Computed values

compound & space group & system & functional & remark & result \\
\hline
P2 S6 Te1 & R3 & O_S defect, 9b position, fractional coordinates -0.01, 0.31, 0.97, optimal growth conditions for forming the defect & r2SCAN+rVV10 with HSE06 band edges & further charges may be stable & formation energy with Fermi level at valence band top (charge 0) 0.65 eV \\
Cl3 Nb1 Se1 & P2/c & S_Cl defect, Wyckoff position 4g (0.25, 0.05, 0.8), chemical potential limit giving the lowest defect formation energy & r2SCAN+rVV10 with HSE06 band edges & - & formation energy with Fermi level at valence band top (charge +1) 1.53 eV; formation energy with Fermi level at valence band top (charge 0) 0.77 eV; formation energy with Fermi level at valence band top (charge -1) 1.72 eV \\
ordered CuIn0.5Al0.5Se2 & I-4 & Mg_In defect, under the most favorable growth conditions for the defect & r2SCAN with HSE06 band edges & - & formation energy with Fermi level at valence band top (charge 0) 0.78 eV; formation energy with Fermi level at valence band top (charge -1) 0.86 eV \\
Ag1 P1 S4 Zn1 & Pna2_1 & Sr_Ag defect, under the most favorable growth conditions for the defect & r2SCAN with HSE06 band edges & - & formation energy with Fermi level at valence band top (charge +1) 0.39 eV; formation energy with Fermi level at valence band top (charge 0) 2.98 eV; formation energy with Fermi level at valence band top (charge -1) 5.28 eV \\
In4As3P & Pmm2 & C on As's site, site 2g at 0 0.25 0.75, in the growth that favours it most & r2SCAN+rVV10 with HSE06 band edges & - & formation energy with Fermi level at valence band top (charge 0) 2.82 eV; formation energy with Fermi level at valence band top (charge -1) 2.84 eV \\
M-type HoTaO4 & - & Ta_i defect, under the most favorable growth conditions for the defect & r2SCAN with HSE06 band edges & - & formation energy with Fermi level at valence band top (charge -1) 9.71 eV \\
orthorhombic perovskite CaTiO3 & - & Ti_Ca defect, under the most favorable growth conditions for the defect & r2SCAN with HSE06 band edges & further charges may be stable; By its imaginary polar vibration the perfect crystal would distort at 0 K, and these numbers are for the undistorted form & formation energy with Fermi level at valence band top (charge +2) -6.19 eV; formation energy with Fermi level at valence band top (charge +1) -2.79 eV \\
yavapaiite-type BaGe(PO4)2 & C2/m & N on O's site, site 8j at 0.02 0.25 0.32, in the growth that favours it most & r2SCAN with HSE06 band edges & further charges may be stable & formation energy with Fermi level at valence band top (charge 0) 2.71 eV; formation energy with Fermi level at valence band top (charge -1) 5.43 eV \\
Li1 Mo1 O4 Rb1 & Cc & O_i defect, under the most favorable growth conditions for the defect & r2SCAN with HSE06 band edges & - & formation energy with Fermi level at valence band top (charge +1) 0.99 eV; formation energy with Fermi level at valence band top (charge 0) 2.14 eV; formation energy with Fermi level at valence band top (charge -1) 5.93 eV; formation energy with Fermi level at valence band top (charge -2) 10.69 eV \\
Cd5 O1 S4 & I-4m2 & F_O defect, under the most favorable growth conditions for the defect & r2SCAN with HSE06 band edges & further charges may be stable & formation energy with Fermi level at valence band top (charge +1) -1.62 eV \\
O4 Sn1 Zn2 & Cmmm & Li_Zn defect, under the most favorable growth conditions for the defect & r2SCAN with HSE06 band edges & further charges may be stable & formation energy with Fermi level at valence band top (charge 0) 1.32 eV; formation energy with Fermi level at valence band top (charge -1) 2.40 eV \\
gamma-Mg2GeO4 & - & Sb_Ge defect, under the most favorable growth conditions for the defect & r2SCAN with HSE06 band edges & - & formation energy with Fermi level at valence band top (charge +1) -2.37 eV; formation energy with Fermi level at valence band top (charge 0) 1.39 eV; formation energy with Fermi level at valence band top (charge -1) 5.94 eV \\
ordered Hg0.75Cd0.25S & Pmn2_1 & V_Cd defect, under the most favorable growth conditions for the defect & r2SCAN+rVV10 with HSE06 band edges & - & formation energy with Fermi level at valence band top (charge +4) -0.12 eV; formation energy with Fermi level at valence band top (charge +3) 0.36 eV; formation energy with Fermi level at valence band top (charge +2) 0.43 eV; formation energy with Fermi level at valence band top (charge +1) 1.18 eV; formation energy with Fermi level at valence band top (charge 0) 1.47 eV; formation energy with Fermi level at valence band top (charge -2) 2.77 eV \\
trirutile ZnSb2O6 & - & Si_Sb defect, under the most favorable growth conditions for the defect & r2SCAN with HSE06 band edges & - & formation energy with Fermi level at valence band top (charge +1) 3.25 eV; formation energy with Fermi level at valence band top (charge 0) 3.18 eV; formation energy with Fermi level at valence band top (charge -1) 4.47 eV \\
Ag2 Se3 Sn1 & Imm2 & Sn_Ag defect, under the most favorable growth conditions for the defect & r2SCAN+rVV10 with HSE06 band edges & - & formation energy with Fermi level at valence band top (charge +3) 1.35 eV; formation energy with Fermi level at valence band top (charge +2) 1.17 eV; formation energy with Fermi level at valence band top (charge +1) 1.01 eV; formation energy with Fermi level at valence band top (charge 0) 1.06 eV \\
ordered In0.75Al0.25N & Cm & Fe_In defect, 2a site at x = 0, y = 0, z = 0, in equilibrium with the competing phases the host would decompose into & r2SCAN with HSE06 band edges & - & formation energy with Fermi level at valence band top (charge +1) -0.26 eV; formation energy with Fermi level at valence band top (charge 0) 0.39 eV \\